Calculated properties

According to GFN1-xTB (tight binding), cubic boron arsenide in F-43m, No. 216 has a unit-cell volume (Z = 4) of 104.5 Å³ and a volume per atom of 13.06 Å³.

At the r2SCAN+rVV10 level, Ra2Sr2Ag2PbBi2Te6 in R-3m, No. 166 shows a unit cell volume (hexagonal axes, 45 atoms) of 1670 Å³ and a volume per atom of 37.10 Å³.

At the LDA level, AsGa2AlSb4 in P-4m2, No. 115 shows a unit cell volume (8 atoms) of 235.3 Å³ and a volume per atom of 29.41 Å³.

At the SevenNet-l3i5 (machine-learned potential) level, SnSi4C5 in P3m1, No. 156 shows a conventional cell volume of 116.0 Å³ and a number of formula units Z of 1.

At the r2SCAN-L level, In2Ga3P4As in R3m shows a volume of the conventional unit cell (hexagonal axes) of 690.6 Å³ and a number of formula units Z of 3.

According to r2SCAN+rVV10, Pb3Ni2S5 in Cmmm, No. 65 has a volume of the unit cell of 422.2 Å³ and a number of formula units Z of 2.

According to PBE, ordered Ta0.5Nb0.5N in Cm, No. 8 has a cell volume V (16 atoms) of 175.1 Å³ and a volume per atom of 10.95 Å³.

At the r2SCAN level, Sr2CoPd6 in Fm-3m, No. 225 shows a volume of the unit cell of 685.1 Å³ and a number of atoms in the cell of 36.

At the TPSS level, Hf5Hg in P4/mmm shows a cell volume V (Z = 1) of 129.6 Å³ and a volume per atom of 21.60 Å³.

At the PET-OMat-S (machine-learned potential) level, Ti3SiO4 in Imm2 shows a volume of the conventional unit cell (Z = 2) of 167.9 Å³.

At the revPBE+D3(BJ) level, HgZnTe2 in P-4m2, No. 115 shows a cell volume of 124.3 Å³ and a number of formula units Z of 1.

According to WC, CsZn4N2As in P4/mmm, No. 123 has a unit cell volume (Z = 1) of 136.5 Å³ and a volume per atom of 17.07 Å³.

According to r2SCAN, TlBa2F8 in Imm2, No. 44 has a unit cell volume (Z = 2) of 333.3 Å³.

At the SevenNet-0+D3(BJ) (machine-learned potential) level, ScSb2Se2S2Br in C2/m, No. 12 shows a unit cell volume (16 atoms) of 378.4 Å³ and a volume per atom of 23.65 Å³.

At the SevenNet-0 (machine-learned potential) level, InGa2Al3N6 in P3m1, No. 156 shows a volume of the conventional unit cell (Z = 1) of 142.2 Å³.

At the PET-OMAD-S (machine-learned potential) level, Ta2NbC3 in C2/m, No. 12 shows a volume of the unit cell of 263.4 Å³ and a number of atoms in the cell of 24.

At the HSE06 level, LiB3O5 in Amm2 shows a volume of the conventional unit cell (18 atoms) of 185.4 Å³ and a volume per atom of 10.30 Å³.

At the r2SCAN level, K2W3Mo3Se6 in P321 shows a unit cell volume of 345.8 Å³ and a number of formula units Z of 1.

At the LAK level, PbSiO4 in C2221 (remark: doubtful: it relaxed to a cell whose proportions differ from the given one's by over 8%) shows a unit cell volume (24 atoms) of 350.6 Å³ and a volume per atom of 14.61 Å³.

At the HSE06 level, Al3NAs2 in P-3m1 shows a unit cell volume (6 atoms) of 86.86 Å³.

At the MACE-MPA-0 (machine-learned potential) level, MnSb in P63/mmc shows a cell volume of 80.73 Å³ and a number of formula units Z of 2.

At the r2SCAN level, AgAs2O6 in C2/m, No. 12 shows a cell volume V (Z = 2) of 198.5 Å³.

At the SevenNet-0 (machine-learned potential) level, SrAg3Si2 in P6/mmm, No. 191 shows a conventional cell volume of 125.7 Å³ and a number of formula units Z of 1.

According to r2SCAN, Sc2BiSbO8 in Cmmm has a unit cell volume of 298.2 Å³ and a number of atoms in the cell of 24.

According to r2SCAN, CaLu2S3 in P-3m1, No. 164 has a volume of the conventional unit cell of 122.0 Å³ and a number of formula units Z of 1.

According to r2SCAN, PdAlCl6 in P-1, No. 2 has a cell volume of 168.1 Å³, a number of formula units Z of 1 and a volume per atom of 21.01 Å³.

According to r2SCAN, GaAl2P3 in P3m1, No. 156 has a cell volume (Z = 1) of 123.5 Å³ and a volume per atom of 20.58 Å³.

At the HSE12s level, ZrVCu2Pb4 in P4mm (remark: doubtful) shows a unit cell volume (Z = 1) of 173.7 Å³.

According to PET-OMAD-S (machine-learned potential), CSi3 in P3m1, No. 156 has a unit-cell volume (4 atoms) of 58.00 Å³.

According to r2SCAN, Ga4O3 in P21/c has a conventional cell volume of 842.2 Å³ and a number of atoms in the cell of 56.

According to PET-MAD-S 1.6 (machine-learned potential), ScTlGeBr6 in P312, No. 149 has a volume of the unit cell (Z = 1) of 317.1 Å³.

According to vdW-DF3-opt1, Sb2SeTe2 in C2/m, No. 12 has a cell volume V (Z = 2) of 302.9 Å³.